compound, space group, functional, result
MgGeZn2S4, Pmm2, GGA-PBEsol, volume of the unit cell (Z = 1) 195.8 Å³
W3MoSe8, P-6m2, rev-vdW-DF2, volume of the unit cell 247.0 Å³; number of atoms in the cell 12; volume per atom 20.58 Å³
LiMo3Se3, P-3, r²SCAN, volume of the unit cell (14 atoms) 296.9 Å³
cubic Na2S, -, r2SCAN-L, volume of the unit cell (12 atoms) 270.2 Å³
MnAlSn, I4mm, BEEF-vdW, volume of the unit cell (6 atoms) 94.12 Å³
AlB2-type ScB2, -, HSEsol, volume of the unit cell (3 atoms) 29.46 Å³
NiIr2Cu5, Pmmm, GGA-PBEsol, volume of the unit cell (Z = 1) 96.77 Å³
ZnGa2SnAs4, I-42m, HSE, volume of the unit cell 387.3 Å³; number of formula units Z 2
Ru2Sn3Pb, Fmm2, OFR2, volume of the unit cell 475.4 Å³; number of atoms in the cell 24; volume per atom 19.81 Å³
Mg6Zn5In, Imm2, r²SCAN, volume of the unit cell (24 atoms) 462.2 Å³
MgY2NiCu, Cmmm, PET-OMat-S (machine-learned potential), volume of the unit cell (Z = 4) 419.6 Å³
Sr4SbBiO, I4mm, PBEsol+D3, volume of the unit cell 415.8 Å³; number of formula units Z 2
Mg3ZnS4, Cm, GGA-PBE, volume of the unit cell 357.5 Å³; number of formula units Z 2
In2PAs, P-4m2, GGA-PBEsol, volume of the unit cell 214.2 Å³; number of formula units Z 2
Ho3SnTe2, Immm, optB86b-vdW, volume of the unit cell 343.6 Å³; number of atoms in the cell 12
MnFe2Pd3Ni3, R32, r²SCAN, volume of the unit cell (hexagonal axes) 349.1 Å³; number of atoms in the cell 27; volume per atom 12.93 Å³